Computed values

[r2SCAN+rVV10] C16H28Cl2F6P2Pd (P-1): E_hull = 191 meV per atom, cohesive energy = 4.18 eV/atom, volumetric mass density = 1.77 g/cm^3
[r2SCAN+rVV10] orthorhombic Rb3SeI (#62): E_hull = 30 meV per atom, cohesive energy = 2.74 eV/atom, volumetric mass density = 3.48 g/cm^3, energy of formation including the spin-orbit interaction = -1.406 eV/atom
[r2SCAN+U] monoclinic La2NiGaO6 (#12): E_hull = 27 meV per atom, volumetric mass density = 7.15 g/cm^3
[r²SCAN] SrNiUSe3 (Cmcm): E_hull = 47 meV per atom, cohesive energy = 4.79 eV/atom, volumetric mass density = 7.09 g/cm^3, energy of formation including the spin-orbit interaction = -1.536 eV/atom
[r²SCAN] tetragonal Ca6AgAl (#139): E_hull = 55 meV per atom, cohesive energy = 2.49 eV/atom, volumetric mass density = 2.28 g/cm^3
[r2SCAN+U] orthorhombic CsLuMnO3 (#63): E_hull = 54 meV per atom, volumetric mass density = 6.09 g/cm^3
[r²SCAN] tetragonal Na(O2)2 (#127): E_hull = 0.0 meV per atom, cohesive energy = 3.02 eV/atom, volumetric mass density = 2.26 g/cm^3
[r2SCAN+rVV10] triclinic C16H14CuIN2S3 (#2): E_hull = 220 meV per atom, cohesive energy = 4.87 eV/atom, volumetric mass density = 2.00 g/cm^3, energy of formation including the spin-orbit interaction = 0.012 eV/atom